- Rb2ZnPu3O12 (R-3m): r²SCAN hole effective mass in the ab plane 11 m₀
- C$_8$H$_8$Br$_2$O$_2$ (P2$_1$/c): r2SCAN+rVV10 hole mass 15° off the a-axis 3.4 m₀, hole effective mass at 15° from the normal to the ab plane 10 m₀, m$_h$* (∥ b) 11 m₀
- chloraluminite (AlCl3·6H2O): r2SCAN+rVV10 hole effective mass in the ab plane 6.7 m₀, hole effective mass along the c axis 2.1 m₀
- C13H10Br2N2O (P21212): r2SCAN+rVV10 m$_h$* (∥ b) 3.3 m₀, hole mass along the a-axis 6.3 m₀, hole effective mass along the c axis 8.5 m₀
- Ag$_3$Cd$_2$PuO$_6$ (C2/m): r²SCAN m$_h$* (∥ b) 1.2 m₀, hole effective mass at 17° from the normal to the ab plane 2.1 m₀, hole mass 17° off the a-axis 2.7 m₀
- Sr$_2$NpTiO$_6$ (C2/m): r²SCAN m$_h$* (∥ b) 5.3 m₀, hole effective mass at 19° from the normal to the ab plane 8.1 m₀
- Rb3Bi5Cu2S10 (Pnnm): r2SCAN+rVV10 hole effective mass along the c axis 0.44 m₀
- C$_{12}$H$_{18}$O$_5$ (P-1): r2SCAN+rVV10 hole effective mass along a direction 11° from [110] 5.4 m₀, hole effective mass along a direction 8° from [1−10] 27 m₀
- NiTi2O2(PO4)2 (P21/c): r2SCAN+U hole mass 10° off the a-axis 4.5 m₀, m$_h$* (∥ b) 8.5 m₀, hole effective mass at 10° from the normal to the ab plane 13 m₀
- RbCaBiBr$_6$ (P312): r2SCAN+rVV10 hole effective mass in the ab plane 10 m₀, hole effective mass along the c axis 7.0 m₀
- PdSnF$_6$ (R-3): r²SCAN hole effective mass in the ab plane 20 m₀, hole effective mass along the c axis 27 m₀
- Tl2ReCl2F4 (C2/m): r2SCAN+rVV10 m$_h$* (∥ b) 8.3 m₀
- tetragonal YOF: r²SCAN hole effective mass in the ab plane 1.3 m₀, hole effective mass along the c axis 29 m₀
- BaSrPBr (R3m): r2SCAN+rVV10 hole effective mass in the ab plane 2.9 m₀, hole effective mass along the c axis 9.8 m₀
- C$_8$H$_{10}$Cl$_2$O$_4$Pb$_2$ (P2$_1$/c): r2SCAN+rVV10 m$_h$* (2° from c) 1.4 m₀, m$_h$* (∥ b) 2.1 m₀, hole mass 2° off the bc-plane normal 8.8 m₀
- LiHgRhF$_6$ (P-31c): r²SCAN hole effective mass in the ab plane 13 m₀, hole effective mass along the c axis 6.9 m₀
- Gd$_2$CI$_2$ (P-3m1): r2SCAN+rVV10 hole effective mass in the ab plane 0.73 m₀, hole effective mass along the c axis 3.8 m₀
- Na4HgSb2 (R-3m): r2SCAN+rVV10 hole effective mass in the ab plane 0.84 m₀, hole effective mass along the c axis 1.2 m₀
- orthorhombic SiP$_2$ (Pnma): r2SCAN+rVV10 hole mass along the a-axis 0.76 m₀, m$_h$* (∥ b) 1.3 m₀, hole effective mass along the c axis 1.9 m₀
- triclinic C12H12AgN3O3S (P-1): r2SCAN+rVV10 hole effective mass at 16° from the b axis 31 m₀
- Cs$_2$Pd$_3$Te$_4$ (Fmmm): r2SCAN+rVV10 m$_h$* (∥ b) 0.52 m₀, hole mass along the a-axis 0.61 m₀, hole effective mass along the c axis 4.0 m₀
- AgGeSbO$_5$ (C2/c): r²SCAN hole mass 2° off the bc-plane normal 4.5 m₀, m$_h$* (∥ b) 6.0 m₀, m$_h$* (2° from c) 22 m₀
- CsRbGeO$_2$S (C2/m): r²SCAN m$_h$* (∥ b) 1.0 m₀, hole effective mass at 5° from the normal to the ab plane 2.0 m₀, hole mass 5° off the a-axis 6.3 m₀
- CsMg$_2$Hg$_2$As$_3$ (P-4m2): r2SCAN+rVV10 hole effective mass in the ab plane 0.83 m₀, hole effective mass along the c axis 4.6 m₀